Computed values

EuRhP2O8 [C2/m, No. 12] was studied in r²SCAN, where its charge-current spin polarization Pj equals -84 %. europium oxysulfate (Eu2O2(SO4)) [C2/c, No. 15] was studied in r²SCAN, where its charge-current spin polarization Pj equals 100 %. Within r²SCAN, Mn3Sr8N8 [C2/m, No. 12] is found to have a charge-current spin polarization Pj of -99 %. CrNiMg14O16 [P4/mmm, No. 123] was studied in r2SCAN+U, where its charge-current spin polarization Pj equals 12 %. Within r2SCAN+U+rVV10, MnOAt2 [C2/m] is found to have a charge-current spin polarization Pj of 2 %. U4PuO10 [R-3m] was studied in r2SCAN+U, where its charge-current spin polarization Pj equals 100 %. Ca4GeBr5 [C2/m, No. 12] was studied in r2SCAN+rVV10, where its charge-current spin polarization Pj equals 4 %. Within r2SCAN+rVV10, Cs2CuMnSe4 [Fddd] is found to have a charge-current spin polarization Pj of 100 %. ZnNa2F5 [Immm, No. 71] was studied in r²SCAN, where its charge-current spin polarization Pj equals -100 %. SnEuBr4 [R-3m, No. 166] was studied in r2SCAN+rVV10, where its charge-current spin polarization Pj equals -14 %. Within r2SCAN+U, Ce3NaRb4O8 [R-3m, No. 166] is found to have a charge-current spin polarization Pj of 100 %.